DFT results

Crystal & Symmetry & Functional & Energy above hull [meV/atom] & Cohesive energy [eV/atom] & States at Fermi level [per eV per atom] & Unenhanced Sommerfeld coefficient [mJ/(mol K²)] & Density [g/cm³] & Formation energy with spin-orbit coupling [eV/atom] \\
\hline
TaNbCo6 & Pmm2 & r2SCAN meta-GGA & 37 & 5.39 & 0.73 & 13.68 & 10.49 & -0.049 \\